{"compound": "B2 ScIr", "method": "r²SCAN", "root-mean-square displacement of Sc along one axis at 298 K [Å]": 0.064, "root-mean-square displacement of Ir along one axis at 298 K [Å]": 0.061}
{"compound": "IrPTe", "space_group": "#198", "method": "r²SCAN", "root-mean-square displacement of Ir along one axis at 298 K [Å]": 0.050, "root-mean-square displacement of P along one axis at 298 K [Å]": 0.058, "root-mean-square displacement of Te along one axis at 298 K [Å]": 0.054}
{"compound": "SrAlSiH", "space_group": "#156", "method": "r²SCAN", "root-mean-square displacement of Sr along one axis at 298 K [Å]": 0.095, "root-mean-square displacement of Al along one axis at 298 K [Å]": 0.086, "root-mean-square displacement of Si along one axis at 298 K [Å]": 0.090, "root-mean-square displacement of H along one axis at 298 K [Å]": 0.149}
{"compound": "YAgTe2", "space_group": "P3m1", "method": "r²SCAN+rVV10", "root-mean-square displacement of Ag along one axis at 298 K [Å]": 0.161, "root-mean-square displacement of Y along one axis at 298 K [Å]": 0.121, "root-mean-square displacement of Te along one axis at 298 K [Å]": 0.118}
{"compound": "Ba2CoTeO6", "space_group": "#225", "method": "r²SCAN+U", "root-mean-square displacement of Ba along one axis at 298 K [Å]": 0.073, "root-mean-square displacement of Co along one axis at 298 K [Å]": 0.073, "root-mean-square displacement of Te along one axis at 298 K [Å]": 0.053, "root-mean-square displacement of O along one axis at 298 K [Å]": 0.087}
{"compound": "Ni3Cr2O8", "space_group": "#20", "method": "r²SCAN+U", "root-mean-square displacement of Ni along one axis at 298 K [Å]": 0.069, "root-mean-square displacement of Cr along one axis at 298 K [Å]": 0.061, "root-mean-square displacement of O along one axis at 298 K [Å]": 0.078}
{"compound": "ordered Mg0.5Zn0.5S", "space_group": "#31", "method": "r²SCAN", "root-mean-square displacement of Mg along one axis at 298 K [Å]": 0.110, "root-mean-square displacement of Zn along one axis at 298 K [Å]": 0.107, "root-mean-square displacement of S along one axis at 298 K [Å]": 0.098}
{"compound": "Mg3MnS4", "space_group": "P2/c", "method": "r²SCAN", "root-mean-square displacement of Mg along one axis at 298 K [Å]": 0.095, "root-mean-square displacement of Mn along one axis at 298 K [Å]": 0.101, "root-mean-square displacement of S along one axis at 298 K [Å]": 0.082}
{"compound": "ordered CdTe0.5Se0.5", "space_group": "#122", "method": "r²SCAN+rVV10", "root-mean-square displacement of Cd along one axis at 298 K [Å]": 0.154, "root-mean-square displacement of Te along one axis at 298 K [Å]": 0.133, "root-mean-square displacement of Se along one axis at 298 K [Å]": 0.131}
{"compound": "AgSi2BO6", "space_group": "#15", "method": "r²SCAN", "root-mean-square displacement of Ag along one axis at 298 K [Å]": 0.139, "root-mean-square displacement of Si along one axis at 298 K [Å]": 0.066, "root-mean-square displacement of B along one axis at 298 K [Å]": 0.076, "root-mean-square displacement of O along one axis at 298 K [Å]": 0.096}
{"compound": "TiMnPtAl", "space_group": "#216", "method": "r²SCAN", "root-mean-square displacement of Ti along one axis at 298 K [Å]": 0.057, "root-mean-square displacement of Mn along one axis at 298 K [Å]": 0.057, "root-mean-square displacement of Pt along one axis at 298 K [Å]": 0.054, "root-mean-square displacement of Al along one axis at 298 K [Å]": 0.065}
{"compound": "CaPdIn", "space_group": "#62", "method": "r²SCAN", "root-mean-square displacement of Ca along one axis at 298 K [Å]": 0.109, "root-mean-square displacement of Pd along one axis at 298 K [Å]": 0.107, "root-mean-square displacement of In along one axis at 298 K [Å]": 0.100}
{"compound": "iridium pernitride", "space_group": "#14", "method": "r²SCAN", "root-mean-square displacement of Ir along one axis at 298 K [Å]": 0.036, "root-mean-square displacement of N along one axis at 298 K [Å]": 0.051}
{"compound": "Pb2Bi2Se5", "space_group": "#164", "method": "r²SCAN+rVV10", "root-mean-square displacement of Pb along one axis at 298 K [Å]": 0.113, "root-mean-square displacement of Bi along one axis at 298 K [Å]": 0.113, "root-mean-square displacement of Se along one axis at 298 K [Å]": 0.102}
{"compound": "Y6Al2O", "space_group": "#225", "method": "r²SCAN", "root-mean-square displacement of Y along one axis at 298 K [Å]": 0.102, "root-mean-square displacement of Al along one axis at 298 K [Å]": 0.101, "root-mean-square displacement of O along one axis at 298 K [Å]": 0.093}
{"compound": "CdPtCl6", "space_group": "#163", "method": "r²SCAN+rVV10", "root-mean-square displacement of Cd along one axis at 298 K [Å]": 0.149, "root-mean-square displacement of Pt along one axis at 298 K [Å]": 0.123, "root-mean-square displacement of Cl along one axis at 298 K [Å]": 0.154}
{"compound": "Ba4O3", "space_group": "#215", "method": "r²SCAN+rVV10", "root-mean-square displacement of Ba along one axis at 298 K [Å]": 0.130, "root-mean-square displacement of O along one axis at 298 K [Å]": 0.148}
{"compound": "BeCdSn2As4", "space_group": "#82", "method": "r²SCAN+rVV10", "root-mean-square displacement of Be along one axis at 298 K [Å]": 0.110, "root-mean-square displacement of Cd along one axis at 298 K [Å]": 0.117, "root-mean-square displacement of Sn along one axis at 298 K [Å]": 0.098, "root-mean-square displacement of As along one axis at 298 K [Å]": 0.097}
{"compound": "SnP2O6F2", "space_group": "#147", "method": "r²SCAN+rVV10", "root-mean-square displacement of Sn along one axis at 298 K [Å]": 0.085, "root-mean-square displacement of P along one axis at 298 K [Å]": 0.086, "root-mean-square displacement of O along one axis at 298 K [Å]": 0.108, "root-mean-square displacement of F along one axis at 298 K [Å]": 0.128}
{"compound": "BaTe2F10", "space_group": "#15", "method": "r²SCAN+rVV10", "root-mean-square displacement of Ba along one axis at 298 K [Å]": 0.118, "root-mean-square displacement of Te along one axis at 298 K [Å]": 0.115, "root-mean-square displacement of F along one axis at 298 K [Å]": 0.154}
{"compound": "ordered Ga0.5Al0.5P", "space_group": "#160", "method": "r²SCAN", "root-mean-square displacement of Ga along one axis at 298 K [Å]": 0.084, "root-mean-square displacement of Al along one axis at 298 K [Å]": 0.084, "root-mean-square displacement of P along one axis at 298 K [Å]": 0.079}
{"compound": "magnesium iron hexahydride", "space_group": "#225", "method": "r²SCAN", "root-mean-square displacement of Mg along one axis at 298 K [Å]": 0.090, "root-mean-square displacement of Fe along one axis at 298 K [Å]": 0.063, "root-mean-square displacement of H along one axis at 298 K [Å]": 0.160}
{"compound": "uvarovite garnet Ca3Cr2Si3O12", "method": "r²SCAN+U", "root-mean-square displacement of Ca along one axis at 298 K [Å]": 0.071, "root-mean-square displacement of Cr along one axis at 298 K [Å]": 0.054, "root-mean-square displacement of Si along one axis at 298 K [Å]": 0.055, "root-mean-square displacement of O along one axis at 298 K [Å]": 0.068}
{"compound": "BaSrMgP2", "space_group": "#36", "method": "r²SCAN+rVV10", "root-mean-square displacement of Ba along one axis at 298 K [Å]": 0.109, "root-mean-square displacement of Sr along one axis at 298 K [Å]": 0.097, "root-mean-square displacement of Mg along one axis at 298 K [Å]": 0.101, "root-mean-square displacement of P along one axis at 298 K [Å]": 0.096}